Simulation summary

Task: estimate the HSE result for Mn3Fe2Pt (P3m1) (remark: not the ground state).
Answer: unit cell volume (6 atoms) 92.00 Å³ and volume per atom 15.33 Å³